Calculated properties

When Ti4CoGa (P4/mcc) is calculated with r²SCAN, the μ_0M_s is 0.11 T and the spin polarization at the Fermi level is 0.0 %.
When V7Mo2 (C2/m) is calculated with r²SCAN, the μ_0M_s is 0.063 T and the spin polarization at the Fermi level is -2 %.
When Rb2LaOsO6 (Fm-3m) is calculated with r²SCAN, the μ_0M_s is 0.069 T and the spin polarization at the Fermi level is 75 %.
We ran r²SCAN on Y3Mg2Pd2 (Cmmm) and found that its μ_0M_s is 0.023 T and its spin polarization at the Fermi level is -2 %.
When TiFePd2 (P4/mmm) is calculated with r²SCAN, the μ_0M_s is 0.37 T and the spin polarization at the Fermi level is -86 %.
We ran r2SCAN+U on Ca15NiIr4O24 (C2) and found that its μ_0M_s is 0.042 T and its spin polarization at the Fermi level is -100 %.
We ran r²SCAN on Y2Mn5B4 (Fmmm) and found that its μ_0M_s is 0.86 T and its spin polarization at the Fermi level is -17 %.
When hexavanadium tridecaoxide (C2/m) is calculated with r²SCAN, the μ_0M_s is 0.22 T and the spin polarization at the Fermi level is 100 %.
We ran r2SCAN+rVV10 on RbTlPaCl6 (P-31c) and found that its μ_0M_s is 0.037 T.
We ran r²SCAN on CeYO2Se (Cm) and found that its μ_0M_s is 0.12 T.
We ran r²SCAN on Cs2Pt(NO3)5 (P3221) and found that its μ_0M_s is 0.032 T.
When C6H16Cl6N4O4Re (P-1) is calculated with r2SCAN+rVV10, the μ_0M_s is 0.083 T.
When MnRhSb (F-43m) is calculated with r²SCAN (remark: the magnetic order is undecided), the μ_0M_s is 0.76 T, the absolute value of the spin polarization at E_F is 5 % and the E(lowest non-FM order) − E(FM) is 3 meV per magnetic atom. In the lab, it shows a saturation moment per atom of 1.21 μB (C1_b half-Heusler).
We ran r²SCAN on FeNi3 (Pnma) and found that its μ_0M_s is 1.36 T and its spin polarization at the Fermi level is -62 %. Measurements on FeNi3 (Pm-3m) find a saturation magnetisation of 1.265 T (300 K).
We ran r2SCAN+rVV10 on Rb4NbO4 (I-4) and found that its μ_0M_s is 0.031 T and its spin polarization at the Fermi level is 49 %.
We ran r²SCAN on Y3PtSi3 (Imm2) and found that its μ_0M_s is 0.020 T and its spin polarization at the Fermi level is 8 %.